Pd6AuZn2 (P42/mnm); r²SCAN; states at the Fermi level per eV per atom of its element (Pd 4d): 0.59; states at the Fermi level per eV per atom of its element (Au 5d): 0.10; states at the Fermi level per eV per atom of its element (Zn 3d): 0.004
ErPd₃S₄ (Pm3̄n, No. 223); r²SCAN; states at the Fermi level per eV per atom of its element (Er 5d): 0.025; states at the Fermi level per eV per atom of its element (Pd 4d): 0.51; states at the Fermi level per eV per atom of its element (S 3p): 0.31
Y₃Ru₂ (I4/mmm, No. 139); r2SCAN+rVV10; states at the Fermi level per eV per atom of its element (Y 4d): 0.38; states at the Fermi level per eV per atom of its element (Ru 4d): 0.29
La2Ag15In2 (R-3m); r²SCAN; states at the Fermi level per eV per atom of its element (La 5d): 1.71; states at the Fermi level per eV per atom of its element (La 4f): 0.10; states at the Fermi level per eV per atom of its element (Ag 4d): 0.069; states at the Fermi level per eV per atom of its element (In 5s): 0.042; states at the Fermi level per eV per atom of its element (In 5p): 0.80